{"formula": "LaZn13", "sg": "#226", "xc": "r2SCAN", "atomic volume [Å³ per atom]": 15.6}
{"formula": "Mg5Ga2", "sg": "#15", "xc": "r2SCAN", "Ga 4s orbital occupancy per atom": 1.7, "normalized first moment of the occupied Ga 4s projected density of states about E_F [eV]": -6.55, "Ga 4p orbital occupancy per atom": 3.9, "normalized first moment of the occupied Ga 4p projected density of states about E_F [eV]": -2.44}
{"formula": "HfTi4MoSi4", "sg": "#83", "case": "+2.4% strain applied along the [110] axis", "xc": "r2SCAN", "atomic volume [Å³ per atom]": 15.5}
{"formula": "Cr2RuN", "sg": "#160", "xc": "r2SCAN", "atomic volume [Å³ per atom]": 10.9}
{"formula": "Cu2HgSnTe2S2", "sg": "#5", "case": "electrons", "xc": "r²SCAN with spin–orbit coupling", "remark": "The undoped crystal's own electrons and holes change the coefficient by 10 μV/K or more up to 10¹⁸ per cm³ at 300 K, up to 10¹⁹ at 600 K and up to 10²⁰ at 900 K, and the second set's often at heavier doping and lower temperature too. Those values hang on the gap, and on giving electrons and holes the same relaxation time. r2SCAN usually makes a gap too narrow. HSE06 gives these bands a gap of 0.51 eV", "maximum power factor divided by relaxation time at 300 K [×10¹⁰ W/(m K² s)]": 3.6, "maximum power factor divided by relaxation time at 600 K [×10¹⁰ W/(m K² s)]": 12, "maximum power factor divided by relaxation time at 900 K [×10¹⁰ W/(m K² s)]": 22}
{"formula": "FeGa3", "sg": "P42/mnm", "xc": "r²SCAN with spin–orbit coupling", "remark": "The undoped crystal's own electrons and holes change the coefficient by 10 μV/K or more up to 10¹⁹ per cm³ at 600 K and up to 10²⁰ at 900 K, and the second set's often at heavier doping and lower temperature too. Those values, of which some even have their sign reversed, hang on the gap, and on giving electrons and holes the same relaxation time. HSE06 gives these bands a gap of 0.94 eV", "intrinsic Seebeck coefficient along the a axis at 300 K [μV K⁻¹]": -265, "intrinsic Seebeck coefficient along the a axis at 600 K [μV K⁻¹]": -35, "intrinsic Seebeck coefficient along the a axis at 900 K [μV K⁻¹]": -46, "thermopower S (undoped, c direction, 300 K) [μV K⁻¹]": 75, "thermopower S (undoped, c direction, 600 K) [μV K⁻¹]": 36, "thermopower S (undoped, c direction, 900 K) [μV K⁻¹]": -52}
{"formula": "La3Bi5O12", "sg": "#217", "xc": "r2SCAN", "dominant Raman mode frequency [cm-1]": 117, "percent area of the most intense Raman band": 17, "scattering efficiency of the strongest Raman line [×10⁻⁹ per cm per sr]": 370, "spectrally integrated Raman efficiency (all bands) [×10⁻⁹ per cm per sr]": 2100, "mean ε_∞": 4.70}
{"formula": "Co2Ni3Pt2", "sg": "C2/m", "xc": "r2SCAN", "mean Co Bader volume [Å³]": 10.1, "mean Ni Bader volume [Å³]": 10.4, "mean Pt Bader volume [Å³]": 16.8}
{"formula": "C2H14Mn2N2O10P2", "sg": "#1", "xc": "HSE06", "maximum absolute local magnetic moment on Mn (atomic-sphere integration) [μB]": 4.22}
{"formula": "Li2Sc2NpS6", "sg": "#12", "xc": "r²SCAN shifted to the HSE06 gap", "absorption threshold for vertical transitions at α = 1 μm⁻¹ [eV]": 2.98, "computed blueshift of the absorption onset from the bandgap [eV]": 0.18, "absorption threshold for vertical transitions at α = 10 μm⁻¹ [eV]": 3.60, "direct contribution to the absorption coefficient at 589 nm [per μm]": 0.00, "theoretical maximum power conversion efficiency of a 0.5 μm thick solar cell from direct absorption [%]": 4.6}
{"formula": "Heusler Cu2NiSn", "xc": "LAK", "net magnetization [Bohr magnetons per atom]": 0.00}
{"formula": "hexagonal GdInO3", "xc": "r2SCAN", "modulus of rigidity (G) [GPa]": 61.7, "Young's modulus E [GPa]": 163, "Poisson ratio": 0.32, "volumetric mass density [g/cm³]": 7.38, "modulus of hydrostatic compression [GPa]": 154, "elastic anisotropy (universal index)": 0.08}
{"formula": "Ta5W", "sg": "#123", "xc": "r2SCAN", "C_abs/V of a small sphere in water (400–700 nm) [μm²/μm³]": 15, "C_abs/V of a small sphere in water (700–1350 nm) [μm²/μm³]": 5.7}
{"formula": "NaBa2AgBr6", "sg": "#146", "case": "pressure: 2 GPa", "xc": "rev-vdW-DF2", "computed min. direct gap [eV]": 2.811}
{"formula": "La2PSe", "sg": "R-3m", "xc": "r²SCAN+rVV10", "C11 [GPa]": 133, "C12 [GPa]": 40.5, "C13 [GPa]": 58.0, "C33 [GPa]": 112, "C44 [GPa]": 61.8, "C14 [GPa]": 24.1}
{"formula": "GaN", "sg": "#160", "case": "+1.6% equibiaxial strain in (0001)", "xc": "HSE06", "computed band gap E_g [eV]": 2.82, "measured": "unstrained GaN (wurtzite): band gap = 3.5 eV (direct, T up to about 10 K)"}